Calculated properties

1. Sr2MnTaO6 (C2/m): r²SCAN+U conventional cell volume 500.8 Å³, number of formula units Z 4, volume per atom 12.52 Å³
2. BeCN2 (Cc): DFT-r2SCAN conventional cell volume 116.3 Å³, number of atoms in the cell 16, volume per atom 7.270 Å³
3. Mg2ScCu (I4/mmm): DFT-r2SCAN conventional cell volume 312.5 Å³, number of formula units Z 4
4. KCuPaS4 (P21/m): DFT-r2SCAN conventional cell volume 316.3 Å³, number of formula units Z 2
5. Al3Mo5 (Imm2): DFT-r2SCAN conventional cell volume 244.1 Å³, number of formula units Z 2
6. Ho2SiI2 (R-3m): DFT-HSE06 conventional cell volume (hexagonal axes, Z = 3) 522.3 Å³, volume per atom 34.82 Å³
7. V3WMn2 (P4/mmm): DFT-r2SCAN conventional cell volume (6 atoms) 82.26 Å³, volume per atom 13.71 Å³
8. InGaSb2 (Cm): DFT (LDA) conventional cell volume 248.9 Å³, number of formula units Z 2, volume per atom 31.11 Å³
9. Tl2Hg3Se4 (C2/c): vdW-DF-cx conventional cell volume (Z = 4) 978.1 Å³
10. FeTe2O5Br (P2_1/c): r²SCAN+rVV10 conventional cell volume 1192 Å³, number of formula units Z 8, volume per atom 16.55 Å³
11. KAsSe2 (Cc): r²SCAN+rVV10 conventional cell volume 968.3 Å³, number of formula units Z 8
12. CsCl-type YSb (Pm-3m): DFT-r2SCAN conventional cell volume (Z = 1) 54.98 Å³
13. BaCa2Pb3S6 (C2/m): WC conventional cell volume 625.2 Å³, number of formula units Z 2, volume per atom 26.05 Å³
14. Ti2AlC MAX phase (P63/mmc): CHGNet 0.3.0 (machine-learned potential) conventional cell volume 111.6 Å³, number of atoms in the cell 8
15. Bi2Se2Te (R3m): GFN1-xTB (tight binding) conventional cell volume (hexagonal axes, Z = 3) 406.3 Å³, volume per atom 27.09 Å³
16. VCl3 (R-3): B3LYP conventional cell volume (hexagonal axes) 1024 Å³, number of atoms in the cell 24
17. CdZnSiTe4 (I-4): DFT-r2SCAN conventional cell volume (Z = 2) 457.7 Å³, volume per atom 32.69 Å³
18. HfNi6Ge6 (P6/mmm): r²SCAN+SOC conventional cell volume 171.7 Å³, number of formula units Z 1
19. IrSn2 (Fm-3m): SCAN conventional cell volume (Z = 4) 252.4 Å³, volume per atom 21.03 Å³
20. MgYLa2O (P4/mmm): DFT-PBEsol conventional cell volume 122.2 Å³, number of formula units Z 1, volume per atom 24.45 Å³
21. Mn5Si3-type Ti5Si3: DFT-r2SCAN conventional cell volume 245.3 Å³, number of atoms in the cell 16, volume per atom 15.33 Å³
22. Ni5Be4P (C2/m): DFT-r2SCAN conventional cell volume (40 atoms) 363.6 Å³
23. In7P2As4Sb (R3m): GFN1-xTB (tight binding) conventional cell volume (hexagonal axes, 42 atoms) 1193 Å³
24. Hf3NiN (Cmcm): DFT-PBEsol conventional cell volume 303.2 Å³, number of formula units Z 4
25. LaNiO6I (P312): DFT-HSE06 conventional cell volume 120.6 Å³, number of formula units Z 1, volume per atom 13.40 Å³
26. Zn3ZrTi2N6 (P31m): DFT-r2SCAN conventional cell volume (Z = 1) 134.0 Å³, volume per atom 11.17 Å³
27. InHf3N5 (Cmcm): DFT-r2SCAN conventional cell volume 444.6 Å³, number of atoms in the cell 36, volume per atom 12.35 Å³
28. Pu2RuPd (P4/mmm): DFT-PBE conventional cell volume (8 atoms) 164.6 Å³, volume per atom 20.57 Å³
29. Re3P (I-42m): DFT-PBEsol conventional cell volume 440.7 Å³, number of atoms in the cell 32, volume per atom 13.77 Å³
30. BaP3 (C2/m): DFT-r2SCAN conventional cell volume (16 atoms) 403.8 Å³
31. chalcopyrite MgSiAs2 (I-42d): r²SCAN+rVV10 conventional cell volume 371.2 Å³, number of formula units Z 4
32. HfCoNiSi2 (C2/m): DFT-PBEsol conventional cell volume 263.7 Å³, number of atoms in the cell 20, volume per atom 13.19 Å³